Simulation summary

bixbyite In2O3 (Ia-3), Ti on In's site next to a vacancy of In by PBE0 (remark: the host may rearrange around Ti_In–v_In(+2); the host may rearrange around Ti_In–v_In(+1)) → trap level E$_{t}$ − E$_{v}$ (2+/+) 0.92 eV
CaMg(AsO4)F (C2/c), N on O's site, site 8f at 0.11 0.22 0.62 by hybrid DFT (HSE06) → trap level E$_{t}$ − E$_{v}$ (+/0) 1.62 eV, donor ionization energy (+/0) 4.70 eV, acceptor ionization energy (0/-) 2.90 eV, trap depth E$_{c}$ − E$_{t}$ (0/-) 3.42 eV
BeSeO$_{3}$·H$_{2}$O (#19), point defect $\mathrm{Cl_{O}}$, site 4a at 0.23 0.42 0.14 by r2SCAN with HSE06 band edges → trap level E$_{t}$ − E$_{v}$ (+/-) 3.59 eV, trap depth E$_{c}$ − E$_{t}$ (+/-) 2.99 eV
BaMg2Bi2 (P-3m1), Li on Mg's site by hybrid DFT (HSE06) → acceptor ionization energy (0/-) 0.02 eV, trap depth E$_{c}$ − E$_{t}$ (0/-) 1.10 eV
ZrNBr (R-3m), interstitial H by hybrid DFT (HSE06) → trap level E$_{t}$ − E$_{v}$ (+/-) 1.86 eV, trap depth E$_{c}$ − E$_{t}$ (+/-) 0.50 eV
RbAg3S2 (C2/m), N on S's site, site 4i at 0.48 0 0.77 by hybrid DFT (HSE06) → trap level E$_{t}$ − E$_{v}$ (+/0) 0.12 eV, donor ionization energy (+/0) 1.03 eV, acceptor ionization energy (0/-) 1.01 eV, trap depth E$_{c}$ − E$_{t}$ (0/-) 0.14 eV
β-Si3N4 (P63/m), interstitial Si by hybrid DFT (HSE06) → trap level E$_{t}$ − E$_{v}$ (3+/2+) 0.26 eV, trap depth E$_{c}$ − E$_{t}$ (3+/2+) 5.51 eV, trap level E$_{t}$ − E$_{v}$ (2+/+) 2.08 eV, trap depth E$_{c}$ − E$_{t}$ (2+/+) 3.69 eV, trap level E$_{t}$ − E$_{v}$ (+/0) 3.80 eV, donor ionization energy (+/0) 1.97 eV
Sn2P2Se6 (P21/c), O on Se's site, site 4e at 0.1 0.19 0.94 by r2SCAN+rVV10 with HSE06 band edges → trap level E$_{t}$ − E$_{v}$ (0/2-) 1.42 eV, trap depth E$_{c}$ − E$_{t}$ (0/2-) 0.29 eV